Simulation summary

formula, space group, method, result
PtAsP, P2_13, DFT-r2SCAN, volume of the unit cell (12 atoms) 201.8 Å³; volume per atom 16.82 Å³
TlGaSeTe, P3m1, PBE+D3(BJ), volume of the unit cell (Z = 4) 482.4 Å³
Cs3LuBr6, Fm-3m, DFT-PBEsol, volume of the unit cell (Z = 4) 1760 Å³
In2Ag12AlGa, I4/mmm, TPSS, volume of the unit cell (32 atoms) 559.1 Å³
TiSiC2, R3m, PET-OMat-S (machine-learned potential), "volume of the unit cell (hexagonal axes, 12 atoms) 143.2 Å³"
Mg2RhPdSb2, P-4m2, DFT-r2SCAN, volume of the unit cell 122.3 Å³; number of formula units Z 1
CdFe2SiN4, Pmn21, DFT-r2SCAN, volume of the unit cell (16 atoms) 186.4 Å³; volume per atom 11.65 Å³
barium hexafluoroiridate(IV) (BaIrF6), R-3m, DFT (LDA), volume of the unit cell (hexagonal axes) 318.8 Å³; number of atoms in the cell 24
Nb2Ti3Cu4, P-3m1, DFT-HSE06, volume of the unit cell (9 atoms) 135.5 Å³; volume per atom 15.05 Å³
Ga2NSb, P3m1, DFT (LDA), volume of the unit cell 73.85 Å³; number of formula units Z 1
Li4ZrO3(O2), C2/m, r2SCAN+rVV10, volume of the unit cell (120 atoms) 1111 Å³
M'-YTaO4, P2/c, SevenNet-0 (machine-learned potential), volume of the unit cell 152.6 Å³; number of atoms in the cell 12
Ba4B11O20F, Cmc21, r2SCAN+D3, volume of the unit cell 1725 Å³; number of atoms in the cell 144
Sn3Ge2C3, R3m, DFT-r2SCAN, volume of the unit cell (hexagonal axes) 424.8 Å³; number of atoms in the cell 24; volume per atom 17.70 Å³
DyAu2Al2, P4/nmm, DFT-r2SCAN, volume of the unit cell 193.7 Å³; number of atoms in the cell 10
W3ReS8, Pmm2, r2SCAN+D3(BJ), volume of the unit cell 214.9 Å³; number of formula units Z 1
NaCl-type magnesium selenide, -, PET-OMat-S (machine-learned potential), volume of the unit cell 167.0 Å³; number of formula units Z 4
Cd6S2Te3Se, P1, HISS, volume of the unit cell 361.9 Å³; number of formula units Z 1
Pb3Ru2O7 (lead ruthenium oxide), I4/mmm, DFT-PBEsol, volume of the unit cell (Z = 2) 314.1 Å³; volume per atom 13.09 Å³
zinc silicon nitride (ZnSiN2), R3m, DFT-PBEsol, "volume of the unit cell (hexagonal axes, 12 atoms) 125.2 Å³; volume per atom 10.43 Å³"
NbGe (niobium germanide), Immm, PET-MAD-S 1.6 (machine-learned potential), volume of the unit cell (Z = 4) 139.7 Å³
Al4N2AsP, Cc, DFT-r2SCAN, volume of the unit cell (32 atoms) 480.7 Å³; volume per atom 15.02 Å³
Ag3Sb (silver antimonide), Pmmn, PET-OMAD-S (machine-learned potential), volume of the unit cell (8 atoms) 149.0 Å³
Mg2ScSn intermetallic, P4/mmm, vdW-DF-cx, volume of the unit cell (4 atoms) 85.57 Å³; volume per atom 21.39 Å³